First-principles data

1. CsKIn2Cl6 (space group R3): MS0 cell volume per atom 32.7 Å3/atom
2. CsSe6Zr3 (space group C2/m, #12): DFT (r2SCAN) cell volume per atom 33.7 Å3/atom
3. Fe5O8 (space group P43212, #96): hybrid DFT (HSE06) cell volume per atom 11.1 Å3/atom
4. LaGd2Mg3Ir3 (space group Amm2): DFT (r2SCAN) cell volume per atom 21.3 Å3/atom
5. CoF6Y (space group R-3, #148): DFT (PBEsol) (remark: doubtful: two programs disagree under PBEsol) cell volume per atom 16.3 Å3/atom
6. Mg4RhAu (space group P2/m): PET-MAD-S 1.6 (machine-learned potential) cell volume per atom 17.5 Å3/atom
7. CeGdS3 (space group Pnma): DFT (r2SCAN) cell volume per atom 23.3 Å3/atom
8. Ti2Ge (space group P-62m): DFT (PBEsol) cell volume per atom 15.9 Å3/atom
9. GeSbSe3 (space group R-3, #148): optPBE-vdW cell volume per atom 28.4 Å3/atom
10. Co2FePt5 (space group Cmmm, #65): DFT (r2SCAN) cell volume per atom 14.1 Å3/atom
11. SrPbSSe (space group R3m): hybrid DFT (HSE06) cell volume per atom 28.7 Å3/atom
12. Cu2HgS2SnTe2 (space group C2, #5): DFT (r2SCAN) cell volume per atom 25.5 Å3/atom